We ran a learned potential, quasi-harmonic to first order, at constant pressure, on a structure that the potential relaxed and DFT didn't on TaNbP8 (C2) and found that its MLIP-predicted specific heat at constant pressure at 300 K is 209 J/(mol K).
We ran self-consistent phonons (a learned potential corrected by PBEsol, on DFT's structure as the potential relaxed it when warm) on TlI (P63/mmc) (temperature: 300) and found that its SCPH phonon entropy at 300 K using a machine-learned potential corrected to PBEsol is 128.4 J/(mol K) and its onset temperature of dynamic stability by SCPH using a PBEsol-corrected machine-learning potential is 0.0 K. Experiment gives TlI (Cmcm) a standard entropy of 123 J/(mol K) (298.15 K).
When hexagonal Al6Fe2NaSi3 (No. 191) (element: Si) is calculated with PBEsol, harmonic, at constant volume, the harmonic Cv(298 K) from PBEsol is 262 J/(mol K).
When w-boron nitride (BN) is calculated with PBEsol, the third-law entropy at 298.15 K is 6.814 J/(mol K). Measurements on BN (phase not stated) find a standard entropy of 14.8 J/(mol K) (298 K).
We ran a learned potential, harmonic, on a structure that the potential relaxed and DFT didn't on Hf6Be23 (Fm-3m) and found that its MLIP ratio of the top to the bottom of the first phonon gap (1 if gapless) is 1.16, its zero-point energy from a machine-learned potential is 75.0 meV/atom and its vibrational contribution to the entropy at T = 298 K (ML potential) is 473 J/(mol K).
When GaAlTeO6 (P42nm) (temperature: 300) is calculated with self-consistent phonons (a learned potential corrected by r2SCAN, on DFT's structure as the potential relaxed it when warm), the F_vib(300 K, SCPH, r2SCAN-corrected MLIP) is 65.3 meV/atom, the SCPH phonon entropy Sph(300 K) from an ML potential with an r²SCAN correction is 125.1 J/(mol K) and the dynamical stabilization temperature (SCPH, r2SCAN-corrected potential) is 0.0 K.
When cubic yttrium(III) phosphide (YP) (No. 225) is calculated with PBEsol, the coefficient of linear expansion at 300 K averaged over the three principal axes is 8.957 ×10⁻⁶ K⁻¹, the Gruneisen gamma at 300 K is 1.426, the Cp (300 K) is 46.24 J/(mol K) and the third-law entropy at 298.15 K is 55.66 J/(mol K).
When LaTaON2 (Pmc21) is calculated with r2SCAN, harmonic, the ω_upper/ω_lower of the lowest phonon gap (r2SCAN, 1 if none) is 1, the r2SCAN zero-point vibrational energy is 60.7 meV/atom and the entropy of lattice vibrations at 298 K at the r2SCAN level is 115.5 J/(mol K).
When tetragonal HfV2 (No. 141) (double counting: fixed, kelvin: 600) is calculated with PBEsol+DMFT at 600 K with a fixed double counting, paramagnetic, the Eg (DMFT, paramagnetic) is 0.0 eV, the DFT+DMFT mass enhancement factor is 1.3, the DMFT electronic specific heat coefficient per formula unit is 21.4 mJ/(mol K²), the largest long-lived local moment along one axis in paramagnetic DMFT is 0.4 Bohr magnetons and the largest DMFT instantaneous local moment m_inst along the spin quantisation axis is 1.95 Bohr magnetons. Measurements on HfV2 (C15 Laves (MgCu2 type), Fd-3m) find a band gap of 0 eV (a metal, no gap). Measurements on HfV2 (Laves phase, Fd-3m) find a Sommerfeld coefficient of 65.1 mJ/(mol K²).
We ran PBEsol, harmonic, at constant volume on tetragonal AuPm2Zn (No. 123) and found that its harmonic Cv(298 K) from PBEsol is 98.0 J/(mol K).
We ran PBEsol on BaZn2P2 (I4/mmm) and found that its frequency of the lowest Γ-point optical mode (negative values denote imaginary frequencies) is 71.51 cm^-1, its coefficient of linear expansion at 300 K averaged over the three principal axes is 16.88 ×10⁻⁶ K⁻¹, its Gruneisen gamma at 300 K is 1.640, its Cp (300 K) is 120.10 J/(mol K) and its third-law entropy at 298.15 K is 177.95 J/(mol K).
We ran PET-OMAD-S (machine-learned potential) on cuprostibite (dicopper antimonide) (Cu2Sb) and found that its frequency of the lowest Γ-point optical mode (negative values denote imaginary frequencies) is 75.14 cm^-1, its coefficient of linear expansion at 300 K averaged over the three principal axes is 21.18 ×10⁻⁶ K⁻¹, its Gruneisen gamma at 300 K is 2.428, its Cp (300 K) is 75.75 J/(mol K) and its third-law entropy at 298.15 K is 120.36 J/(mol K). Experimentally, it has a heat capacity of 76.8 J/(mol K) (290 to 373 K, mean over 17-100 C) and a standard entropy of 30.23 cal/(mol K) (298 K).
We ran PBEsol, harmonic on NiSi2P3 (Imm2) and found that its PBEsol first phonon gap edge ratio (upper/lower, 1 if gapless) is 1.11, its harmonic ZPVE at the GGA-PBEsol level is 56.6 meV/atom and its vibrational entropy at 298 K (PBEsol) is 130.2 J/(mol K).
When tetragonal AlN3Sc2 (No. 139) is calculated with PBEsol, the third-law entropy at 298.15 K is 92.76 J/(mol K).
We ran PBEsol on Cu3AlIn2O6 (C2/m) and found that its coefficient of linear expansion at 300 K averaged over the three principal axes is 4.651 ×10⁻⁶ K⁻¹, its Gruneisen gamma at 300 K is 0.751, its Cp (300 K) is 234.6 J/(mol K) and its third-law entropy at 298.15 K is 262.2 J/(mol K).
When Sc6InSnC2 (Fm-3m) is calculated with PBEsol, the coefficient of linear expansion at 300 K averaged over the three principal axes is 7.962 ×10⁻⁶ K⁻¹, the Gruneisen gamma at 300 K is 1.288, the Cp (300 K) is 220.0 J/(mol K) and the third-law entropy at 298.15 K is 257.4 J/(mol K).